Simulation summary

r2SCAN predicts that Ba₂ScSbO₆ (Fm3̄m) has an effective mass of electrons of 0.60 m_0. the study of a defect (r2SCAN+rVV10, against HSE06's band edges, with one trapped carrier's self-interaction removed) gives the As_{O} defect in Sr₅Sb₂O₂ (Ima2) an energy of formation of the defect with the Fermi energy at the gap centre, in the growth limit that favours it of 0.58 eV and a mid-gap defect formation energy minimised over sites and allowed chemical potentials of 0.58 eV.